Simulation summary

## Si2CN4 (Aea2)
HSE06 hybrid DFT results
cell volume per atom: 13.2 Å^3/atom

## Mo$_{2}$Al$_{3}$ (I4/mmm, No. 139), at a pressure of 6 GPa
HSE06 hybrid DFT results
cell volume per atom: 14.7 Å^3/atom